Calculated properties

DFT (r2SCAN) gives C14 PuOs₂ an average Bader volume of Pu of 17.9 Å^3 and an average Bader volume of Os of 18.0 Å^3.
DFT (r2SCAN) predicts that Y3IrPt2Zn3 (P-62m) has a 450 nm reflectance of 46 %, a 550 nm reflectance of 49 %, a 633 nm reflectance of 62 % and a 650 nm reflectance of 64 %.
r²SCAN shifted to the HSE06 gap gives orthorhombic CsSiH₅ (Imma, orthorhombic) an index of refraction for a-polarized light (589 nm) of 1.93, a refractive index along the b axis at 589 nm of 1.78 and a refractive index along the c axis at 589 nm of 1.83.
rSCAN predicts that trigonal In₂Al₆As₇Bi (P3m1, trigonal) has a density of states within about 0.4 eV of the Fermi energy of 0.135 states/eV per atom.
DFT (r2SCAN) predicts that monoclinic K₂ScCrS₄ (P2/m, monoclinic) has a minimum Cr–S interatomic distance of 2.49 angstrom, a minimum Sc–S interatomic distance of 2.59 angstrom and a minimum K–S interatomic distance of 3.08 angstrom.
DFT-PBEsol predicts that a substitutional Zn impurity at the Cu site (site 1 of 3) in tetragonal La₂NiCu₃Si₄ (P4̄m2, tetragonal) (1 out of 9) has a lattice parameter a of 4.109 angstrom, a length of lattice vector c of 9.748 angstrom, a ⟨d⟩ from the doped site to its 4 NNs of 2.422 angstrom and a lattice volume change on a per-atom basis of 0.450 %.
r²SCAN+rVV10 gives monoclinic C₁₄H₁₁FN₂O₃ (Cc, monoclinic) a ΔE_hull of 335 meV per atom, a cohesive energy of the solid of 5.11 eV atom⁻¹ and a density of 1.60 g/cm3.
r²SCAN+U predicts that tetragonal SrFeCmO₄ (I4mm, tetragonal) has an enthalpy of formation of -2.8 eV atom⁻¹.
DFT (r2SCAN) predicts that VMoGaC (P-6m2) has a bulk modulus B of 197 GPa.
DFT (r2SCAN) gives tetragonal AuGeAs₂ (I4̄2d, tetragonal) an As NQCC (absolute value) of 56.8 MHz and a max. NQR freq. (As) of 32.4 MHz.
r²SCAN+U predicts that monoclinic RbMnPO₄ (P2₁, monoclinic) has an electron band mass of 0.51 m_e.
DFT (r2SCAN) gives Nb2SnB (P63/mmc) a modulus of rigidity of 82.6 GPa, an E-modulus of 211 GPa, a Poisson's coefficient ν of 0.28, a density of 7.97 g/cm3, a B of 160 GPa and a universal anisotropy of 0.54.
DFT-PBEsol gives Cs2Rb2AuI2Cl (P2/m) a mean electronic dielectric constant ε_∞ of 3.029 and a long-wavelength refractive index n_∞ averaged over polarisation directions of 1.740.
DFT (r2SCAN) gives La2Au6Zn (P-3m1) an average Bader volume of La of 20.7 Å^3, an average Bader volume of Au of 23.5 Å^3 and an average Bader volume of Zn of 12.7 Å^3.
r²SCAN+D3 gives amorphous As32Sb15Te29.7S23.3 (remark: a learned potential made the glass) a formation energy E_f of -0.004 eV atom⁻¹.
Stillinger-Weber (force field) gives CdHg5Te6 (P3m1) (-0.8% uniaxial strain along [0001]) a lowest zone-center optical phonon frequency (negative if imaginary) of 19.01 cm⁻¹.